DFT results

formula & space group & method & remark & total magnetization [μB per formula unit] \\
\hline
tetragonal yttrium molybdenum oxide (YMoO4) & I41/amd & MS0 & another spin order may be lower & 1.00 \\
monoclinic Cr-Au compound CrAu4 & C2/m & WC & - & 0.00 \\
tetragonal Mg-Tl-Pb compound Mg13TlPb5 & P4/mmm & DFT (r2SCAN) & - & 0.00 \\
tetragonal magnesium gallium telluride (MgGa2Te4) & I-4 & r²SCAN+rVV10 & - & 0.00 \\
Na5InSe4 & Pbca & r²SCAN+rVV10 & - & 0.00 \\
monoclinic palladium scandium aluminum telluride (PdScAlTe5) & C2/m & r²SCAN+rVV10 & - & 0.00 \\
rhombohedral magnesium molybdenum indium oxide (Mg2MoInO6) & R3 & MS1 & another spin order may be lower & 1.0 \\
tetragonal SbBO4 & I41/amd & DFT (r2SCAN) & - & 0.00 \\
Rb3Lu2Sc7Te12 & C2/m & DFT-PBEsol & - & 0.00 \\
rhombohedral rhodium zirconium selenide (RhZr2Se6) & R-3 & DFT (r2SCAN) & - & 0.00 \\
Na5UTe5 & C2/m & r²SCAN+rVV10 & - & 0.00 \\
monoclinic La3Sb2Se3 & P21/m & DFT (r2SCAN) & - & 0.00 \\
hexagonal Zr-Ti-Al compound ZrTi5Al3 & P-6m2 & DFT-PBEsol & - & 0.00 \\
PmMg2Ir & Cmcm & DFT (r2SCAN) & 4f moments left out & 0.00 \\
triclinic calcium silver copper fluoride (CaAgCuF6) & P-1 & r²SCAN+U & - & 0.00 \\
tolbachite (copper(II) chloride) & C2/m & PBE+D3 & in its own antiferromagnetic order & 0.00 \\
orthorhombic cerium technetium phosphide (CeTc4P2) & Cmmm & DFT (r2SCAN) & - & 0.00 \\
hexagonal MnCoGe & P63/mmc & BEEF-vdW & - & 3.29 \\
orthorhombic Ti-Cr-Sn compound TiCrSn4 & F222 & DFT (r2SCAN) & - & 0.00 \\
CrCuTe4 & P2/m & DFT (LDA) & other calculations of this phase find no net moment & 2.59 \\
orthorhombic cobalt monosilicide (CoSi) & Pmmn & hybrid DFT (HSE06) & another spin order may be lower & 0.79 \\
orthorhombic Fe2PdPtNi4B4 & Amm2 & DFT (r2SCAN) & another spin order may be lower & 5.63 \\
rhombohedral manganese platinum oxide (MnPtO3) & R3c & r²SCAN+rVV10 & - & 0.00 \\
trigonal K3NaB3N3 & P3 & DFT (r2SCAN) & - & 0.00 \\
orthorhombic Y-Al-Bi compound Y5Al2Bi2 & Cmce & DFT (r2SCAN) & - & 0.92 \\
monoclinic Pu2Br3F & C2/m & r²SCAN+U & - & 12.0 \\
tetragonal Mn-Ni-Cu-Al compound Mn4Ni3Cu8Al & P4/mmm & DFT (r2SCAN) & the magnetic order is undecided & 0.00 \\
K2Na2BeP2 & C2/m & DFT (r2SCAN) & - & 0.00 \\
orthorhombic ZnSb2O3Cl2 & Pnma & r²SCAN+rVV10 & - & 0.00 \\
monoclinic lithium nickel oxide (LiNiO2) & C2/m & DFT-PBEsol & other calculations of this phase find no net moment & 1.00 \\
MgZnAl4O8 & F-43m & DFT (r2SCAN) & - & 0.00 \\
orthorhombic copper gallium sulfide (Cu3GaS4) & P2221 & DFT (r2SCAN) & - & 0.00 \\